Calculated properties

Compound; Space group; Theory; Result
Pt8Sb2Y; C2/m; r2SCAN; states at Fermi level with spin-orbit coupling 0.47 per eV per atom
Mg7Pt4Y3; C2/m; r2SCAN; "states at Fermi level with spin-orbit coupling 0.53 per eV per atom; cohesive energy with spin-orbit coupling 3.96 eV/atom"
BiCGaLa4; Cmcm; r2SCAN; states at Fermi level with spin-orbit coupling 0.26 per eV per atom
Sc4W2Zn3C3; C2/c; r2SCAN; "states at Fermi level with spin-orbit coupling 0.45 per eV per atom; cohesive energy with spin-orbit coupling 5.32 eV/atom"
WMn3Pd12; P4/mmm; r2SCAN; states at Fermi level with spin-orbit coupling 0.53 per eV per atom
CuSb3V2; P-4m2; r2SCAN; states at Fermi level with spin-orbit coupling 0.23 per eV per atom
AuGa12Y4; Im-3m; r2SCAN; states at Fermi level with spin-orbit coupling 0.30 per eV per atom
GaHfNi14; P4/mmm; r2SCAN; states at Fermi level with spin-orbit coupling 1.08 per eV per atom